PBEsol run on orthorhombic NaTaO3 in Cmmm finished: directionally averaged hole effective mass (harmonic mean) = 2.087 m_e
rev-vdW-DF2 run on Ba2Ca2IBr7 in Cm finished: directionally averaged hole effective mass (harmonic mean) = 1.054 m_e
PBEsol run on CsCu2VS4 in Ama2 finished: directionally averaged hole effective mass (harmonic mean) = 1.320 m_e, shear modulus (VRH average) = 11.96 GPa, polycrystalline Young's modulus (Hill) = 30.89 GPa, Γ-point frequency of the computational cell's topmost phonon branch = 481.4 1/cm, Poisson's ratio νH in the Hill approximation = 0.291, longitudinal wave speed cL in a polycrystal = 3.211 km/s
MGGAC run on SiC in P3m1, +2% biaxial strain in the (11-20) plane, other dimensions held finished: directionally averaged hole effective mass (harmonic mean) = 0.599 m_e [expt.: unstrained SiC (4H, P63mc): hole mass 1 m_e (density-of-states)]
LDA run on monoclinic AlInSi2O7 in C2 (remark: doubtful) finished: directionally averaged hole effective mass (harmonic mean) = 2.253 m_e
mBJ run on Pb2LaNbO6 in C2/m finished: directionally averaged hole effective mass (harmonic mean) = 0.984 m_e
r²SCAN run on trigonal Mg2PbHgTe4 in P3m1 (remark: doubtful: two programs disagree under PBEsol) finished: directionally averaged hole effective mass (harmonic mean) = 0.841 m_e
BLYP+D3(BJ) run on trigonal CaBi2O6 in P-31m (remark: doubtful: it relaxed to a cell whose proportions differ from the given one's by over 8%) finished: directionally averaged hole effective mass (harmonic mean) = 3.431 m_e, shear modulus (VRH average) = 37.91 GPa, polycrystalline Young's modulus (Hill) = 98.49 GPa, C11 = 170.2 GPa, C12 = 88.38 GPa